DFT results

r2SCAN meta-GGA predicts that Hf3Zr6Ti3Fe2Se4 (P31m) has a volume of the unit cell of 330.2 Å³ and a number of formula units Z of 1. DFT (PBE) predicts that PdAg3Au2Sn2 (Pm) has a volume of the conventional unit cell of 150.8 Å³ and a number of formula units Z of 1.